CaCo3Si2 (No. 191) / DFT (r2SCAN) / cell volume per atom: 14 A^3/atom
PbSnGePAs (P1) / hybrid DFT (HSE06) / calculated band gap E_g: 0.0 eV
Ba2PdPoO6 (No. 225) / r²SCAN shifted to the HSE06 gap / α_dir(589 nm): 48 per μm / ideal solar cell efficiency for a 0.5 μm thick absorber with direct absorption only: 23.1 %
CaHgI2 (R-3m), +4.5% biaxial strain in the (11-20) plane, other dimensions held / AM05 / calculated lowest direct band-gap energy E_dir: 3.549 eV
Ag2MgO4 (No. 88), p-type conduction / r²SCAN + SOC (remark: The undoped crystal's own electrons and holes change the coefficient by 10 μV/K or more up to 10¹⁸ per cm³ at 900 K, and the second set's often at heavier doping and lower temperature too. Those values hang on the gap, and on giving electrons and holes the same relaxation time. r2SCAN usually makes a gap too narrow; The holes are so heavy that they may hop rather than move in bands, which the calculation assumes) / Seebeck coefficient S at T = 900 K and doping concentration 1e+18 cm⁻³: 473 μV/K / Seebeck coefficient S at T = 900 K and doping concentration 1e+19 cm⁻³: 707 μV/K / Seebeck coefficient S at T = 900 K and doping concentration 1e+20 cm⁻³: 515 μV/K / Seebeck coefficient S at T = 900 K and doping concentration 1e+21 cm⁻³: 318 μV/K
YZrPt2 (P21/m) / DFT (r2SCAN) / C44: 54.1 GPa / C55: 25.7 GPa / C66: 52.2 GPa / C15: 9.3 GPa / C25: 10.7 GPa / C35: 2.4 GPa
CuMnO2 (C2/m) / B3LYP / formation enthalpy: -1.6 eV atom⁻¹
SnS1.487O0.513 (P-3m1), random alloy / hybrid DFT (HSE06) / calculated band gap E_g: 2.7 eV